Formula & Symmetry & Theory & Remark & Result \\
\hline
Cd$_{9}$Ni$_{20}$ & P321, #150 & r²SCAN & - & cell volume V 405.7 Å³; number of atoms in the cell 29 \\
Ga$_{2}$Ru$_{2}$BaC & P4/mmm, #123 & r²SCAN & - & unit cell volume 104.2 Å³; number of formula units Z 1 \\
Ir$_{2}$Y$_{2}$Ge & C2/c, #15 & r²SCAN & - & volume of the unit cell 402.0 Å³; number of formula units Z 4; volume per atom 20.10 Å³ \\
MoHf$_{2}$ZrSi$_{8}$ & C222, #21 & PET-OMAD-S (machine-learned potential) & - & unit cell volume (24 atoms) 364.9 Å³; volume per atom 15.20 Å³ \\
Mo$_{3}$NbHf & R3m, #160 & LAK & - & cell volume (hexagonal axes) 268.2 Å³; number of atoms in the cell 15 \\
RhInTe$_{2}$ & R$\bar{3}$m, #166 & AM05 & - & unit-cell volume (hexagonal axes, Z = 3) 348.0 Å³; volume per atom 29.00 Å³ \\
ordered Ga$_{0.5}$Al$_{0.5}$N & R3m, #160 & GGA-PBEsol & - & cell volume (hexagonal axes, 12 atoms) 131.1 Å³ \\
IrFe4Ru4 & I4/mmm & GGA-PBEsol & - & volume of the unit cell (18 atoms) 219.8 Å³ \\
L12 AuPd$_{3}$ & - & PET-OMAD-S (machine-learned potential) & - & volume of the conventional unit cell 60.49 Å³; number of formula units Z 1 \\
Sn$_{4}$GaCa & Immm, #71 & r²SCAN & - & unit cell volume (12 atoms) 320.3 Å³ \\
B2 PdBe & Pm-3m & r²SCAN & - & unit cell volume 22.24 Å³; number of atoms in the cell 2; volume per atom 11.12 Å³ \\
calcium molybdate & Cmcm, #63 & r²SCAN & - & unit cell volume 353.1 Å³; number of atoms in the cell 24 \\
GaAlMn$_{2}$LaC & P4mm, #99 & r²SCAN & doubtful & unit cell volume (Z = 1) 97.42 Å³; volume per atom 16.24 Å³ \\
GaCu$_{2}$Mg$_{3}$ & Fd$\bar{3}$m, #227 & r²SCAN & - & cell volume V (Z = 16) 1577 Å³ \\
TaCrN2 & Pmm2 & PET-OMat-S (machine-learned potential) & - & unit cell volume (4 atoms) 38.34 Å³; volume per atom 9.584 Å³ \\
SnZnLi$_{2}$STe$_{3}$ & Cm, #8 & r²SCAN & - & volume of the conventional unit cell (16 atoms) 453.2 Å³; volume per atom 28.33 Å³ \\
NiW$_{2}$P$_{3}$ & C2/m, #12 & r²SCAN & - & conventional cell volume 336.1 Å³; number of atoms in the cell 24 \\
PtPdSi$_{2}$ & Pmn2$_{1}$, #31 & r²SCAN & - & cell volume V 119.4 Å³; number of atoms in the cell 8; volume per atom 14.92 Å³ \\
SrPb3S4 & Cmmm & r²SCAN & - & cell volume V (16 atoms) 431.4 Å³ \\
Ba4CoS5 & Pnma & r²SCAN & - & unit cell volume 1168 Å³; number of atoms in the cell 40; volume per atom 29.19 Å³ \\
NiCoSi$_{4}$ & R$\bar{3}$m, #166 & LDA & - & conventional cell volume (hexagonal axes) 221.9 Å³; number of atoms in the cell 18 \\
CuAu-ordered CuGaS2 & P-4m2 & LDA & - & unit-cell volume (4 atoms) 72.14 Å³ \\
Ga$_{3}$In$_{2}$Sb$_{2}$As$_{3}$ & Imm2, #44 & GGA-PBE & - & conventional cell volume 571.3 Å³; number of formula units Z 2; volume per atom 28.57 Å³ \\
SnCu$_{3}$ & I4/mmm, #139 & mBEEF & - & conventional cell volume 110.6 Å³; number of atoms in the cell 8; volume per atom 13.82 Å³ \\